HgPSe2S (P-1, #2) by r2SCAN+rVV10 => mean Hg Bader volume 23.0 Å3, mean P Bader volume 13.2 Å3, mean Se Bader volume 30.9 Å3, mean S Bader volume 30.1 Å3
Ca2AuGa3 (Cm, #8) by HSE => B0 59 GPa
ZrPdSi (Pnma, #62) by r²SCAN => imaginary dielectric function ε2 (interband only) at 0.5 eV 27, imaginary dielectric function ε2 (interband only) at 0.75 eV 29, imaginary dielectric function ε2 (interband only) at 1 eV 33, imaginary dielectric function ε2 (interband only) at 1.25 eV 37, imaginary dielectric function ε2 (interband only) at 1.5 eV 30, imaginary dielectric function ε2 (interband only) at 2 eV 23
rocksalt magnesium selenide, point defect Fe_Mg, in the growth limit that most favours this defect by r2SCAN with HSE06 band edges => formation energy at the VBM for charge state +2 0.12 eV, formation energy at the VBM for charge state +1 -0.27 eV, formation energy at the VBM for charge state 0 0.60 eV, formation energy at the VBM for charge state -1 3.23 eV